Simulation summary

NaAgFeCl$_4$ (I2$_1$2$_1$2$_1$, orthorhombic) / r²SCAN+U / ΔE$_{hull}$: 34 meV/atom / ρ$_{calc}$: 3.30 g/cc
Y$_3$Al$_2$ (I4/mcm, tetragonal) / r2SCAN / ΔE$_{hull}$: 0.0 meV/atom / cohesive energy: 4.31 eV per atom / ρ$_{calc}$: 4.01 g/cc [experimental value: Y3Al2 (phase not stated): density = 4.101 g/cm³ (X-ray density)]
C$_{15}$H$_{11}$FN$_2$O$_3$S (P$\bar{1}$, triclinic) / r²SCAN+rVV10 / ΔE$_{hull}$: 273 meV/atom / cohesive energy: 5.17 eV per atom / ρ$_{calc}$: 1.60 g/cc
RbOsCl$_2$F$_6$ (Pmmn, orthorhombic) / r²SCAN+rVV10 / ΔE$_{hull}$: 84 meV/atom / cohesive energy: 3.64 eV per atom / ρ$_{calc}$: 3.91 g/cc / formation enthalpy with spin-orbit coupling: -1.908 eV per atom